Calculated properties

* Mo₃Sb₂Ti₃ in R32, #155: r2SCAN meta-GGA mean imaginary dielectric constant ε₂ due to interband transitions at wavelengths of 800 to 2500 nm 46
* Sc₄Si₃ in I4̄3d, #220: r2SCAN meta-GGA D_calc 3.19 g cm⁻³, E_coh per atom 5.07 eV/atom, density of states at the Fermi energy 0.13 per eV per atom
* Ta4AlC3 in P63/mmc: r2SCAN meta-GGA direction-averaged coefficient of linear thermal expansion (CLTE) at 300 K 5.6 ×10⁻⁶ K⁻¹, mean αL (300–1000 K) 6.5 ×10⁻⁶ K⁻¹, mean linear CTE at 300 K (full QHA) 5.8 ×10⁻⁶ K⁻¹, Grüneisen parameter γ at 300 K 1.61, thermal pressure coefficient at 300 K 4.1 MPa/K, zero-point volume expansion 0.46 % of volume [observed: linear thermal expansion coefficient = 8.2 10⁻⁶/K (413 MAX phase, polycrystal, dilatometry)]
* AgAu₃Sr₄ in Pmm2, #25: r2SCAN meta-GGA zz component of the Ag electric-field-gradient tensor in its principal axis system 6.17 ×10²¹ V/m², η of the EFG at Ag 0.58
* Ca₂HgO₆Zn₃ in P3m1, #156: HSE06 hybrid DFT electron effective mass 0.31 mₑ
* (100) CFe₆W₆ surface in Fd3̄m, #227: r2SCAN meta-GGA meta-GGA (r2SCAN) adsorption energy for *F -1.79 eV
* Cu₃FeNi₄ in I4/mmm, #139: r2SCAN meta-GGA iron 3d density of states at the Fermi energy per eV per iron atom 0.43, nickel 3d density of states at the Fermi energy per eV per nickel atom 0.69, copper 3d density of states at the Fermi energy per eV per copper atom 0.21
* (0001) lanthanum dioxymonocyanamide surface in P3̄m1, #164, top layer O, then La, from the bulk band edges: HSE06 hybrid DFT conduction band minimum below the vacuum level 1.0 eV
* NiGeF4 in Pmn21: r2SCAN+U (remark: has imaginary modes; without LO-TO splitting) maximum zone-center phonon frequency (no LO-TO splitting) 557 cm^-1
* orthorhombic BaSi2 in Pnma, N on Si's site, site 4c at 0.2 0.25 0.47, in the growth that favours it most: r2SCAN with HSE06 band edges (remark: further charges may be stable) E_form at the VBM (q = +1) 1.53 eV, E_form at the VBM (q = 0) 2.67 eV, E_form at the VBM (q = -1) 3.77 eV
* AsCdGeP in I2₁2₁2₁, #24: r2SCAN meta-GGA electron DOS mass mde 0.062 mₑ, conduction-band effective DOS at 300 K 3.9e+17 per cm³, energy difference between the first and second conduction bands 0.84 eV, hole effective mass mp* 0.30 mₑ, valence-band density-of-states effective mass 0.34 mₑ, VB effective density of states at 300 K 5e+18 per cm³
* Mn in P63/mmc, at 10 GPa, started as P63/mmc: PBEsol+DMFT largest long-lived d-shell local moment in the paramagnetic state 0.381 μB, instantaneous d-shell moment (maximum over sites) 2.025 μB, quasiparticle mass enhancement factor m*/mb 1.516
* AsBiSSe₂ in C2/m, #12: MACE-MPA-0+D3(BJ) (machine-learned potential) volume 25 Å^3/atom
* NNbO₃Ti in P2₁, #4: r2SCAN meta-GGA D_calc 5.47 g cm⁻³, signed distance to the hull of all other phases (positive above) 54 meV atom⁻¹, E_coh per atom 6.67 eV/atom
* Hf₆NiSi₂ in P6̄2m, #189: r2SCAN meta-GGA resistivity × MFP, worst axis 38.4 ×10⁻¹⁶ Ω m²
* monoclinic HfO₂(101̄) on top of hexagonal ZnO(101̄0): r2SCAN+rVV10 with HSE06 band edges barrier height for holes going from HfO₂ to ZnO -0.210 eV, barrier height for electrons going from ZnO to HfO₂ 2.93 eV [observed: the interface of HfO2 with ZnO: conduction band offset = 2.29 eV (HfO2's edge is the higher)]
* hexagonal ZnO(0001)A on top of cubic BAs(111)B: r2SCAN+rVV10 with HSE06 band edges barrier height for holes going from ZnO to BAs -2.20 eV, barrier height for electrons going from BAs to ZnO -1.44 eV
* Cu₂Li₂SeTe in P6̄m2, #187: DFT (PBEsol) frequency of the lowest Γ-point optical mode (negative values denote imaginary frequencies) -83.76 cm^-1
* BaFLiNb₂O₆ in I4̄m2, #119: r2SCAN meta-GGA electron effective mass in the ab plane 0.38 mₑ
* TaTe₆V₂ in C2/m, #12: r2SCAN+rVV10 formation energy per atom -0.4 eV/atom
* GaIr₂Ta in I4/mmm, #139: r2SCAN meta-GGA G-modulus 98.3 GPa, Young's modulus of elasticity 264 GPa, Poisson ratio 0.34, D_calc 17.6 g cm⁻³, modulus of hydrostatic compression 277 GPa, A^U 1.4
* GaAs/Ge(001) interface containing H interstitials, sheet concentration of 1.55×10¹⁴ atoms/cm²: r2SCAN meta-GGA (remark: another sort of site lies lower) ΔE_seg (bulk Ge → interface) -0.12 eV, segregation energy E_seg from the GaAs interior -0.42 eV, transfer energy from bulk Ge to bulk GaAs 0.30 eV
* HPuSe in P6̄m2, #187: r2SCAN meta-GGA net magnetization 1.7 μB/atom
* BaCaAl4 in P-3m1: r2SCAN meta-GGA volume-normalized absorption cross section of a small nanosphere in water (400–700 nm) 16 μm²/μm³, volume-normalized absorption cross section of a small nanosphere in water (700–1350 nm) 4.6 μm²/μm³